{"formula": "Sr2CrPt4Ge3", "sg": "P-4m2", "xc": "r²SCAN", "formation enthalpy [eV per atom]": -0.8}
{"formula": "Na2ZnSi2O6", "sg": "Fdd2", "xc": "r²SCAN", "shear elastic modulus [GPa]": 36, "Young's modulus [GPa]": 91}